monoclinic Cu2Sb2Se5 [C2/m]; rVV10; bulk modulus B0: 33 GPa
orthorhombic cesium telluride (Cs2Te5) [Cmcm]; HSEsol; theoretical energy band gap: 0.91 eV
Gd2W4O15 [P21/c]; DFT-r2SCAN; stiffness matrix element C46: -4.5 GPa
tetragonal potassium mercury iodide (KHgI) [P4/nmm]; r²SCAN+rVV10; average electron effective mass: 0.37 m_e